DFT results

Compound & Space group & Method & Result \\
\hline
tetragonal LuHf$_{2}$NbO$_{8}$ & I-4, #82 & MACE-MPA-0 (machine-learned potential) & conventional cell volume (Z = 2) 277.7 Å³ \\
Y2GeMoS8 & I-4m2 & GGA-PBEsol & cell volume (Z = 2) 581.7 Å³ \\
C40 CrSi$_{2}$ & - & PET-MAD-S 1.6 (machine-learned potential) & volume of the conventional unit cell (Z = 3) 104.9 Å³; volume per atom 11.66 Å³ \\
GaAsP2Se6 & R3 & rVV10 & unit cell volume (hexagonal axes) 785.2 Å³; number of formula units Z 3 \\
orthorhombic Ba$_{2}$MgS$_{2}$Br$_{2}$ & Fmmm, #69 & HSE06 hybrid DFT & cell volume 820.8 Å³; number of atoms in the cell 28 \\
orthorhombic SrLuCuTe$_{3}$ & Cmcm, #63 & r2SCAN+rVV10 & volume of the conventional unit cell (24 atoms) 685.9 Å³ \\
monoclinic TeSeO$_{6}$ & C2, #5 & PET-OMAD-S+D3(BJ) (machine-learned potential) & unit-cell volume (Z = 2) 205.8 Å³; volume per atom 12.86 Å³ \\
Al2WMo & P4mm & PET-MAD-S 1.6 (machine-learned potential) & unit cell volume 61.23 Å³; number of formula units Z 1 \\